Simulation summary

| compound | space group | theory | unit-cell volume (28 atoms) [Å³] | volume per atom [Å³] |
|---|---|---|---|---|
| C16H4Cl4N4 | P-1 | r²SCAN+D3(BJ)-ATM | 354.5 | 12.66 |